DFT results

According to r2SCAN+U+rVV10, trigonal RbYVCl6 (#163) has a nearest neighbours (V–Cl) of 2.51 Å, a nearest neighbours (Y–Cl) of 2.64 Å and a nearest neighbours (Rb–Cl) of 3.23 Å.
According to r2SCAN+rVV10, orthorhombic Cs4Os2OCl10 (#61) has a nearest neighbours (Os–O) of 1.80 Å, a nearest neighbours (Os–Cl) of 2.36 Å and a nearest neighbours (Cs–Cl) of 3.43 Å.
According to r²SCAN, Ba2LaTaO6 (C2/m) has a nearest neighbours (Ta–O) of 2.00 Å, a nearest neighbours (La–O) of 2.39 Å and a nearest neighbours (Ba–O) of 2.70 Å.
At the r²SCAN level, rhombohedral K2BaZn3F12 (#166) shows a nearest neighbours (Zn–F) of 1.87 Å, a nearest neighbours (K–F) of 2.60 Å and a nearest neighbours (Ba–F) of 2.70 Å.
At the r2SCAN+rVV10 level, K6H2ICl3 (C2/m) shows a nearest neighbours (K–H) of 2.91 Å, a nearest neighbours (K–Cl) of 3.00 Å and a nearest neighbours (K–I) of 3.30 Å.
At the r2SCAN+rVV10 level, trigonal AgBi4Te7 (#164) shows a nearest neighbours (Ag–Te) of 2.96 Å and a nearest neighbours (Bi–Te) of 3.05 Å.
At the r²SCAN level, monoclinic YPd3Ge2 (#12) shows a nearest neighbours (Pd–Ge) of 2.41 Å, a nearest neighbours (Y–Pd) of 3.06 Å and a nearest neighbours (Y–Ge) of 3.07 Å.
According to r²SCAN, tetragonal Sc3Ni2Zn (#123) has a nearest neighbours (Sc–Ni) of 2.72 Å and a nearest neighbours (Sc–Zn) of 2.87 Å.
According to r2SCAN+U, triclinic Ca4Zn3FeSi8O24 (#1) has a nearest neighbours (Si–O) of 1.59 Å, a nearest neighbours (Fe–O) of 2.06 Å, a nearest neighbours (Zn–O) of 2.06 Å and a nearest neighbours (Ca–O) of 2.32 Å.
At the r²SCAN level, triclinic MnRhVSe4 (#1) shows a nearest neighbours (V–Se) of 2.44 Å, a nearest neighbours (Rh–Se) of 2.49 Å and a nearest neighbours (Mn–Se) of 2.56 Å.
At the r²SCAN level, LaMg2Co9 (R-3m) shows a nearest neighbours (Co–Co) of 2.39 Å, a nearest neighbours (Mg–Co) of 2.78 Å and a nearest neighbours (La–Co) of 2.87 Å.
According to r²SCAN, triclinic Cu6OF11 (#1) has a nearest neighbours (Cu–O) of 1.85 Å and a nearest neighbours (Cu–F) of 1.89 Å.